Computed values

## YPd2O4 [#88]
r²SCAN results
interband ε2 (3 eV): 5.6
interband ε2 (5 eV): 3.8

## Sc5SeS4 [R-3m]
r²SCAN results
interband ε2 (0.5 eV): 69
interband ε2 (0.75 eV): 24
interband ε2 (1 eV): 10
interband ε2 (1.25 eV): 5.8
interband ε2 (1.5 eV): 3.3
interband ε2 (2 eV): 2.5